{"formula": "orthorhombic strontium rhodium gold germanide (Sr3Rh2Au2Ge4)", "sg": "Immm", "xc": "r2SCAN meta-GGA", "average QTAIM atomic volume of Sr [Å3]": 18.4, "average QTAIM atomic volume of Rh [Å3]": 20.7, "average QTAIM atomic volume of Au [Å3]": 29.4, "average QTAIM atomic volume of Ge [Å3]": 21.4}
{"formula": "Cu2PtAl", "sg": "F-43m", "xc": "r2SCAN meta-GGA", "average QTAIM atomic volume of Cu [Å3]": 11.8, "average QTAIM atomic volume of Pt [Å3]": 22.9, "average QTAIM atomic volume of Al [Å3]": 5.7}
{"formula": "SrCdInGa2", "sg": "I-4m2", "xc": "r2SCAN meta-GGA", "average QTAIM atomic volume of Sr [Å3]": 20.4, "average QTAIM atomic volume of Cd [Å3]": 24.2, "average QTAIM atomic volume of In [Å3]": 25.8, "average QTAIM atomic volume of Ga [Å3]": 24.1}
{"formula": "Mo3Cr3Si2", "sg": "R32", "xc": "r2SCAN meta-GGA", "average QTAIM atomic volume of Mo [Å3]": 14.7, "average QTAIM atomic volume of Cr [Å3]": 10.5, "average QTAIM atomic volume of Si [Å3]": 14.5}
{"formula": "tetragonal calcium nickel ruthenium arsenide (CaNiRuAs2)", "sg": "I-4m2", "xc": "r2SCAN meta-GGA", "average QTAIM atomic volume of Ca [Å3]": 14.0, "average QTAIM atomic volume of Ni [Å3]": 12.9, "average QTAIM atomic volume of Ru [Å3]": 18.1, "average QTAIM atomic volume of As [Å3]": 22.2}
{"formula": "Ti3CoZn", "sg": "P21/m", "xc": "r2SCAN meta-GGA", "average QTAIM atomic volume of Ti [Å3]": 12.7, "average QTAIM atomic volume of Co [Å3]": 18.5, "average QTAIM atomic volume of Zn [Å3]": 19.9}
{"formula": "hexagonal Ag2ZnAl3 intermetallic", "sg": "P6_3/mmc", "xc": "r2SCAN meta-GGA", "average QTAIM atomic volume of Ag [Å3]": 20.0, "average QTAIM atomic volume of Zn [Å3]": 18.2, "average QTAIM atomic volume of Al [Å3]": 12.8}
{"formula": "hexagonal Ba2IrGa3 intermetallic", "sg": "P6_3/mmc", "xc": "r2SCAN meta-GGA", "average QTAIM atomic volume of Ba [Å3]": 26.3, "average QTAIM atomic volume of Ir [Å3]": 27.0, "average QTAIM atomic volume of Ga [Å3]": 22.1}
{"formula": "orthorhombic Sc2TiNi3 intermetallic", "sg": "Immm", "xc": "r2SCAN meta-GGA", "average QTAIM atomic volume of Sc [Å3]": 11.4, "average QTAIM atomic volume of Ti [Å3]": 10.0, "average QTAIM atomic volume of Ni [Å3]": 19.5}
{"formula": "rhombohedral Ba2Mg16Ag intermetallic", "sg": "R3m", "xc": "r2SCAN meta-GGA", "average QTAIM atomic volume of Ba [Å3]": 32.0, "average QTAIM atomic volume of Mg [Å3]": 24.4, "average QTAIM atomic volume of Ag [Å3]": 40.0}
{"formula": "hexagonal potassium cerium selenide (KCe2Se3)", "sg": "P6_3/mmc", "xc": "r2SCAN+rVV10", "average QTAIM atomic volume of K [Å3]": 21.9, "average QTAIM atomic volume of Ce [Å3]": 22.1, "average QTAIM atomic volume of Se [Å3]": 37.2}
{"formula": "cubic MoFe4Ni intermetallic", "sg": "F-43m", "xc": "r2SCAN meta-GGA", "average QTAIM atomic volume of Mo [Å3]": 15.0, "average QTAIM atomic volume of Fe [Å3]": 11.2, "average QTAIM atomic volume of Ni [Å3]": 12.7}
{"formula": "monoclinic barium nickel phosphide (BaNiP)", "sg": "P2_1/c", "xc": "r2SCAN meta-GGA", "average QTAIM atomic volume of Ba [Å3]": 26.9, "average QTAIM atomic volume of Ni [Å3]": 15.8, "average QTAIM atomic volume of P [Å3]": 24.8}
{"formula": "BaRh5P3", "sg": "Cmcm", "xc": "r2SCAN meta-GGA", "average QTAIM atomic volume of Ba [Å3]": 23.4, "average QTAIM atomic volume of Rh [Å3]": 15.9, "average QTAIM atomic volume of P [Å3]": 14.7}
{"formula": "orthorhombic HfNb3Ru4 intermetallic", "sg": "Pmmm", "xc": "r2SCAN meta-GGA", "average QTAIM atomic volume of Hf [Å3]": 12.3, "average QTAIM atomic volume of Nb [Å3]": 13.5, "average QTAIM atomic volume of Ru [Å3]": 18.9}
{"formula": "monoclinic magnesium dimolybdate (MgMo2O7)", "sg": "P2_1", "xc": "r2SCAN meta-GGA", "average QTAIM atomic volume of Mg [Å3]": 5.1, "average QTAIM atomic volume of Mo [Å3]": 11.4, "average QTAIM atomic volume of O [Å3]": 17.9}